compound; symmetry; system; theory; remark; result
TaPt; Pmma; under uniaxial strain of -2% in the [001] direction; r2SCAN; -; atomic volume 16.0 Å^3/atom
NiTaO4; P2/c; -; HSE06; -; max abs(m) in Ni atomic spheres 0.93 μ_B
CoNi2Sn3; P-3m1; -; HSE06; doubtful: it relaxed to a cell whose proportions differ from the given one's by over 8%; lowest optical phonon frequency at Γ (imaginary shown as negative) 71.78 1/cm
rhombohedral BiFeO3; -; -; r2SCAN; -; "maximum altermagnetic splitting ΔE_max 0.29 eV; average AM spin splitting 0.045 eV; energy gain of the most stable altermagnetic configuration over the lowest non-altermagnetic one 74.5 meV per magnetic atom"